DFT results

When CsLiCeTe3 (space group P21/m) is calculated with r2SCAN+rVV10, the b-axis electron effective mass is 31 m_e. We ran r2SCAN+rVV10 on CsCuBr3 (cesium tribromocuprate(II)) (space group C2221) and found that its b-axis electron effective mass is 3.6 m_e, its electron mass parallel to the a-axis is 9.8 m_e and its electron m* (∥ c) is 16 m_e. We ran r²SCAN on O12 Tl2 W3 Zr1 (space group R-3m) and found that its in-plane (ab) electron effective mass is 1.0 m_e. When Ge1 Hg1 S4 Sr1 (space group Ama2) is calculated with r2SCAN+rVV10, the electron m* (∥ c) is 0.51 m_e, the electron mass parallel to the a-axis is 0.85 m_e and the b-axis electron effective mass is 1.4 m_e. We ran r²SCAN on Li2TlPS4 (space group I-42m) and found that its in-plane (ab) electron effective mass is 0.77 m_e and its electron m* (∥ c) is 1.0 m_e. We ran r²SCAN on O9 P2 Pb4 (space group P21/c) and found that its b-axis electron effective mass is 0.73 m_e, its conduction-band effective mass 7° off the bc-plane normal is 0.82 m_e and its effective mass of electrons at an angle of 7° to the crystallographic c axis is 2.9 m_e. We ran r2SCAN+U on Li3 Mn1 O6 Sb1 (space group C2) and found that its b-axis electron effective mass is 2.9 m_e, its electron mass 13° off the [101] direction is 5.2 m_e and its electron mass 13° off the [10−1] direction is 14 m_e. When K2 O3 S1 W1 (space group C2/m) is calculated with r²SCAN, the b-axis electron effective mass is 2.9 m_e, the electron mass 3° off the [10−1] direction is 3.3 m_e and the conduction-band effective mass at 22° from the normal to the (001) plane is 7.5 m_e. When Rb2NaTiBr6 (space group C2/m) is calculated with r2SCAN+U+rVV10, the effective mass of electrons at an angle of 12° to the crystallographic c axis is 2.1 m_e, the conduction-band effective mass 12° off the bc-plane normal is 6.9 m_e and the b-axis electron effective mass is 12 m_e. We ran r²SCAN on Na3 O5 Os1 (space group P3121) and found that its in-plane (ab) electron effective mass is 18 m_e. We ran r2SCAN+rVV10 on C30H24O4P2 (space group P-1) and found that its effective mass of electrons along the ab-plane normal is 8.8 m_e, its effective electron mass at 18° to the a direction is 14 m_e and its me* at 18° from the (010) plane normal is 49 m_e. When Ba2 H8 Zr1 (space group Pnma) is calculated with r²SCAN, the electron m* (∥ c) is 1.9 m_e, the b-axis electron effective mass is 2.4 m_e and the electron mass parallel to the a-axis is 4.5 m_e. We ran r2SCAN+U+rVV10 on Cl3 Cr3 I4 Se1 (space group P3m1) and found that its in-plane (ab) electron effective mass is 0.99 m_e and its electron m* (∥ c) is 3.9 m_e. When I3 Mn1 Na1 (space group P21/m) is calculated with r2SCAN+U+rVV10, the b-axis electron effective mass is 0.54 m_e. We ran r2SCAN+rVV10 on Au1 Sr1 Te3 Y1 (space group Cmcm) and found that its electron mass parallel to the a-axis is 0.36 m_e, its electron m* (∥ c) is 1.7 m_e and its b-axis electron effective mass is 1.8 m_e. When Bi1 Mn1 O4 (space group Cmcm) is calculated with r2SCAN+U, the b-axis electron effective mass is 1.7 m_e, the electron mass parallel to the a-axis is 2.1 m_e and the electron m* (∥ c) is 4.3 m_e. We ran r2SCAN+rVV10 on Na2PtBr6 (disodium hexabromoplatinate) (space group R-3) and found that its in-plane (ab) electron effective mass is 2.4 m_e and its electron m* (∥ c) is 1.2 m_e. We ran r²SCAN on Al4 Ca1 S7 (space group Pmn21) and found that its electron mass parallel to the a-axis is 0.52 m_e, its electron m* (∥ c) is 1.0 m_e and its b-axis electron effective mass is 1.3 m_e. When Be1 F6 Lu1 Rb1 (space group P21/m) is calculated with r²SCAN, the electron mass 2° off the [101] direction is 0.55 m_e, the b-axis electron effective mass is 0.56 m_e and the electron mass 5° off the [10−1] direction is 0.60 m_e. When NaLi4AuO4 (space group C2/m) is calculated with r²SCAN, the electron mass 5° off the [101] direction is 0.84 m_e, the b-axis electron effective mass is 0.89 m_e and the electron mass 5° off the [10−1] direction is 7.0 m_e. When C15H15N3O2S (space group P-1) is calculated with r2SCAN+rVV10, the effective electron mass at 30° to the a direction is 2.4 m_e and the electron mass 7° off the [110] direction is 8.5 m_e. When Rb3WH7 (space group Fmm2) is calculated with r²SCAN, the electron mass parallel to the a-axis is 1.5 m_e, the b-axis electron effective mass is 1.5 m_e and the electron m* (∥ c) is 6.8 m_e. We ran r2SCAN+rVV10 on BiBrCl4 (space group C2/c) and found that its effective mass of electrons in the [101] direction is 0.61 m_e and its electron mass 6° off the [10−1] direction is 47 m_e. When Na1 O2 V1 (space group C2/m) is calculated with r2SCAN+U, the conduction-band effective mass 6° off the bc-plane normal is 2.1 m_e, the b-axis electron effective mass is 2.7 m_e and the effective mass of electrons at an angle of 6° to the crystallographic c axis is 8.2 m_e. We ran r²SCAN on HfTiO4 (space group P-1) and found that its me* at 15° from the (010) plane normal is 4.9 m_e, its conduction-band effective mass at 44° from the normal to the (001) plane is 6.4 m_e and its effective electron mass at 43° to the a direction is 11 m_e. We ran r2SCAN+rVV10 on Br4 Cl2 In2 Pa1 (space group C2/m) and found that its b-axis electron effective mass is 3.7 m_e, its effective electron mass at 13° to the a direction is 7.8 m_e and its conduction-band effective mass at 13° from the normal to the (001) plane is 14 m_e. We ran r2SCAN+rVV10 on C10H8N2O6V2Zn (space group P-1) and found that its electron effective mass me* (4° off the b-axis) is 6.0 m_e and its conduction-band effective mass 5° off the bc-plane normal is 22 m_e. When Cu2 S1 Se3 Si1 Zn1 (space group Cm) is calculated with r²SCAN, the b-axis electron effective mass is 0.16 m_e, the effective electron mass at 6° to the a direction is 0.16 m_e and the conduction-band effective mass at 6° from the normal to the (001) plane is 0.19 m_e. When Ba8 O24 Sb4 Zr3 (space group I4/mmm) is calculated with r²SCAN, the in-plane (ab) electron effective mass is 0.47 m_e and the electron m* (∥ c) is 1.2 m_e. We ran r²SCAN on KAl2VO6 (space group C2/c) and found that its conduction-band effective mass 20° off the bc-plane normal is 6.9 m_e, its b-axis electron effective mass is 22 m_e and its effective mass of electrons at an angle of 20° to the crystallographic c axis is 25 m_e. When Cl8 Hf1 Sr2 (space group C2/m) is calculated with r2SCAN+rVV10, the b-axis electron effective mass is 2.3 m_e, the electron mass parallel to the a-axis is 4.9 m_e and the effective mass of electrons along the ab-plane normal is 36 m_e. We ran r²SCAN on Ag1 As1 O6 Sb1 (space group C2/c) and found that its conduction-band effective mass 12° off the bc-plane normal is 1.6 m_e, its b-axis electron effective mass is 3.8 m_e and its effective mass of electrons at an angle of 12° to the crystallographic c axis is 8.2 m_e.